Ba2ZnCdSn2 (C2/m); HISS; cell volume V: 794.2 Å³; number of formula units Z: 4
Ag3KO2 (R-3m); DFT-r2SCAN; volume of the conventional unit cell (hexagonal axes): 370.8 Å³; number of formula units Z: 3; volume per atom: 20.60 Å³
Ba2NbRuO6 (Fm-3m); SevenNet-l3i5 (machine-learned potential); unit-cell volume (40 atoms): 555.9 Å³
Rb2SeI4 (I4/mmm); DFT-r2SCAN; unit-cell volume (Z = 2): 663.5 Å³
alpha-quartz GeO2 (P3221); rigid-ion Morse (force field); volume of the unit cell: 149.5 Å³; number of atoms in the cell: 9
InMnAsO5 (P4/nmm); r2SCAN+U+rVV10; unit cell volume (16 atoms): 210.2 Å³
NiLi2N (P6/mmm); DFT-PBE; volume of the unit cell (4 atoms): 43.92 Å³; volume per atom: 10.98 Å³
ScFe2SbS5 (P21/m); r2SCAN+rVV10; cell volume V: 385.7 Å³; number of formula units Z: 2